Computed values

| formula | symmetry | case | functional | result |
|---|---|---|---|---|
| (0001)-oriented NiPt4Cu surface | #156 | slab: large | RPBE | adsorption energy of O by RPBE 1.73 eV; adsorption energy of OH by RPBE 1.07 eV; adsorption energy of O less that of OH by RPBE 0.66 eV |
| (0 1 0)-oriented Y3AlO6 surface | #36 | outermost layer 2 O, subsurface O | r2SCAN | filled surface states above valence top 0.93 eV; empty surface states below conduction bottom 0.65 eV; tensile surface stress averaged over directions -1.5 N/m |
| interface of AgNb0.75Sb0.25O3 with Ca0.5Pb0.5SnO3, pseudomorphic on SrTiO3(001) | - | - | a dielectric-dependent hybrid + spin-orbit coupling | hole barrier from the first layer into the second -0.308 eV; computed first layer's gap 2.56 eV; computed second layer's gap 3.51 eV |
| PbSn3Te4 | Pm-3m | neutral Te vacancy, site 1b at 0.5 0.5 0.5, Te-rich | r²SCAN+rVV10 | formation energy 2.1 eV |